First-principles data

crystal  space group  functional  result
SrPb2MgNb2O9  P-3m1  r2SCAN+rVV10  cell volume 193.3 Å³; number of atoms in the cell 15
B2 CoAl  Pm-3m  DFT (PBE)  volume of the conventional unit cell (2 atoms) 23.35 Å³
hexagonal MoP  -  PET-OMAD-S (machine-learned potential)  volume of the conventional unit cell 28.14 Å³; number of formula units Z 1
monoclinic Cu3Au2Ga2  C2/m  r2SCAN meta-GGA  unit-cell volume (Z = 2) 199.9 Å³; volume per atom 14.28 Å³
monoclinic MgP4  P21/c  r2SCAN meta-GGA  unit cell volume 197.3 Å³; number of formula units Z 2
dhcp Ag  -  SCC-DFTB (tight binding)  unit-cell volume 77.06 Å³; number of atoms in the cell 4
D019 WIr3  P63/mmc  TPSS  unit cell volume (8 atoms) 115.9 Å³
hexagonal MgPo  P63mc  r2SCAN meta-GGA  unit-cell volume 147.6 Å³; number of formula units Z 2
triclinic NaCr5Se8  P-1  r2SCAN meta-GGA  cell volume V (Z = 1) 290.4 Å³
monoclinic Sn3GeO8  C2/m  PET-OMat-S (machine-learned potential)  unit cell volume 284.9 Å³; number of formula units Z 2
KHgBr3  Pm-3m  HSE06 hybrid DFT  unit-cell volume (Z = 1) 172.3 Å³
monoclinic C13H8O3S  C2/c  r2SCAN+rVV10  cell volume V 964.0 Å³; number of formula units Z 4
orthorhombic MgB2C2  Pnnm  DFT-LDA  unit cell volume 88.84 Å³; number of formula units Z 2
orthorhombic Ti2As2TeSe  Imm2  DFT-LDA  volume of the unit cell 218.6 Å³; number of formula units Z 2
monoclinic CoSn  P21/c  DFT (PBEsol)  cell volume V 121.3 Å³; number of formula units Z 4
monoclinic NaAuS3  C2/c  r2SCAN meta-GGA  cell volume V 484.0 Å³; number of atoms in the cell 20
monoclinic MgAuGaSe3  Cm  DFT (PBEsol)  conventional cell volume 297.8 Å³; number of atoms in the cell 12
orthorhombic SbF3  Pnma  r2SCAN+D3  conventional cell volume (Z = 4) 249.0 Å³
tetragonal CsICl4  I4/mcm  DFT (PBE)  volume of the unit cell 988.6 Å³; number of formula units Z 4
GaAl4P2As3  I-4m2  GFN1-xTB (tight binding)  unit cell volume 435.2 Å³; number of atoms in the cell 20
CaSn2Se3  P-3m1  DFT-LDA  unit-cell volume 154.2 Å³; number of formula units Z 1
hexagonal CsLaTe2  P63/mmc  DFT (PBEsol)  unit cell volume 332.7 Å³; number of atoms in the cell 8
rhombohedral Hg2Mg3S3Te2  R3m  HSE06 hybrid DFT  cell volume (hexagonal axes) 832.5 Å³; number of formula units Z 3; volume per atom 27.75 Å³
MgZn4O5  Imm2  rigid-ion Morse (force field)  unit-cell volume 234.9 Å³; number of formula units Z 2